Calculated properties

La$_6$RuTe$_5$ (C2/m, No. 12) was studied in r²SCAN+rVV10, where its absolute value of the spin moment μ$_S$ at the Ru site (SOC included) equals 0.21 μB.

Within r²SCAN+rVV10, K3HoAc2Se6 (C2/m) is found to have a conduction-band effective mass of 0.56 m_e.

Dy4Ni2InGe4 (C2/m) was studied in r2SCAN (remark: metallic, and in good metals electrons carry most of the heat), where its B/G ratio equals 1.57, its longitudinal sound velocity equals 4.47 km s⁻¹, its v$_t$ equals 2.62 km s⁻¹, its mean sound velocity v$_m$ equals 2.91 km s⁻¹, its Debye characteristic temperature equals 321 K and its κ$_L$,min equals 0.74 W/(m K).

BaAg$_6$In$_{12}$ (R$\bar{3}$m, No. 166) was studied in r2SCAN, where its ω$_p$ equals 4.88 eV, its square root of the mean-square Fermi velocity equals 7.65 ×10⁵ m/s, its product of electrical resistivity ρ and carrier mean free path λ equals 16.8 ×10⁻¹⁶ Ω m², its minimum plasma frequency equals 4.11 eV, its maximum plasma energy ħω_p equals 5.22 eV and its ρ$_{0λ}$ along the best axis equals 15.0 ×10⁻¹⁶ Ω m².

Within r2SCAN, Sr$_2$Pd$_4$AuAs$_3$ (P$\bar{4}$m2, No. 115) is found to have a N(E$_F$) with SOC of 0.44 per eV per atom.

Mn$_6$AlSi (P4/mmm, No. 123) was studied in r2SCAN, where its density of states at the Fermi level equals 0.46 per eV per atom.

Zn$_3$Ga$_2$Se$_6$ (R3, No. 146) was studied in r2SCAN (remark: signs depend on the cell's orientation), where its r$_{33}$ equals -3.97 pm/V, its r$_{51}$ equals 1.38 pm/V, its r$_{13}$ equals 1.24 pm/V, its r$_{11}$ equals -0.27 pm/V, its r$_{41}$ equals 0.16 pm/V and its r$_{22}$ equals -0.08 pm/V.

KMoO(P$_2$O$_7$) (P2$_1$/c, No. 14) was studied in r²SCAN+U, where its electron mass parallel to the c-axis equals 35 m_e and its conduction-band effective mass along b equals 44 m_e.

Within PET-OMat-S (machine-learned potential), Rh$_8$In (I4/mmm, No. 139) (remark: without LO-TO splitting) is found to have an ω$_{max}$(Γ) of 204 cm-1.

a rhombohedral InF$_3$(10$\bar{1}$4)/monoclinic La$_2$SiO$_5$(10$\bar{1}$) stack was studied in r²SCAN+rVV10, where its work of separation W$_{sep}$ equals 1.49 J m-2, its minimum interfacial distance equals 2.12 Å and its interface dipole barrier equals 1.56 eV.

Er3CuSnS7 (P63) was studied in r2SCAN (remark: signs depend on the cell's orientation), where its piezoelectric coefficient e14 equals 0.10 C/m², its piezoelectric coefficient e15 equals 0.19 C/m², its piezoelectric coefficient e31 equals 0.03 C/m² and its piezoelectric coefficient e33 equals -0.73 C/m².

Ba$_2$Cu$_2$ZrS$_5$ (C2/m, No. 12) (at 300 K) was studied in r2SCAN, where its phonon frequency below which 50% of the heat is carried for a grain size of 100 nm equals 59 cm-1 and its phonon frequency below which 90% of the heat is carried for a grain size of 100 nm equals 125 cm-1.

Within MACE-MPA-0 (machine-learned potential), Al2AsSb (R3m) (remark: without LO-TO splitting) is found to have an ω$_{max}$(Γ) of 332 cm-1.

Mn$_6$Ni$_{16}$Si$_7$ (Fm$\bar{3}$m, No. 225) was studied in r2SCAN, where its bare Drude plasma energy equals 1.90 eV, its −Re(ε)/Im(ε) at a wavelength of 633 nm equals 0.08, its total solar absorptance of an opaque surface equals 41 %, its visible light transmittance of a 10 nm film equals 23 % and its average interband ε₂ between 800 and 2500 nm equals 40.

PbHgO (P4/nmm, No. 129) was studied in HSE06, where its calculated E$_{gap}$ with SO coupling equals 0.00 eV.

Within r2SCAN, ordered MgTe$_{0.2}$Se$_{0.8}$ (I$\bar{4}$m2, No. 119) is found to have a refractive index n$_⊥$ for polarisation normal to c of 2.103 and a n$_c$ of 2.104.

Sr$_2$LaTaO$_6$ (R$\bar{3}$, No. 148) was studied in r²SCAN-L, where its conduction-band effective mass equals 0.75 m_e.

Within r2SCAN, Ca3Rh2Si4 (C2/m) is found to have a C11 of 102 GPa, a C12 of 65.4 GPa, a C13 of 41.4 GPa, a C22 of 133 GPa, a C23 of 50.8 GPa and a C33 of 171 GPa.

A neutral $\mathrm{Rh_{Ti}}$ center in TiRh$_5$As (P4/mmm, No. 123) (28-atom cell, from the pure elements) was studied in HSE06 (remark: doubtful: it includes the strain energy of another functional's geometry), where its E$_{form}$ equals 3.97 eV.

Within r²SCAN+rVV10, CsPaOBr$_4$ (C2/m, No. 12) is found to have a m$_h$* along b of 0.68 m_e, a hole effective mass along a direction 2° from [10$\bar{1}$] of 2.8 m_e and a hole effective mass along a direction 23° from [101] of 2.9 m_e.

Within r²SCAN+U, CaCdMnF6 (P42nm) is found to have a manganese site moment of 4.27 μB.

Within r2SCAN, HfTiBiAs (P-6m2) is found to have an ω$_p$ of 2.08 eV, a square root of the mean-square Fermi velocity of 3.24 ×10⁵ m/s, a product of electrical resistivity ρ and carrier mean free path λ of 40.5 ×10⁻¹⁶ Ω m², a minimum plasma frequency of 1.89 eV, a maximum plasma energy ħω_p of 2.17 eV and a ρ$_{0λ}$ along the best axis of 36.3 ×10⁻¹⁶ Ω m².

A two-dimensional (2D) nanosheet of Sn$_2$PtSe$_6$ (P$\bar{3}$1m, No. 162) (1 layer) was studied in rVV10, where its formation energy per atom equals -0.24 eV atom⁻¹.

beryllium telluride (R$\bar{3}$m, No. 166) was studied in r²SCAN+rVV10, where its rms vibrational amplitude of beryllium in the c direction at 298 K equals 0.156 Å, its Be RMS displacement ⊥ c at 298 K equals 0.111 Å, its rms vibrational amplitude of tellurium in the c direction at 298 K equals 0.138 Å and its Te RMS displacement ⊥ c at 298 K equals 0.098 Å.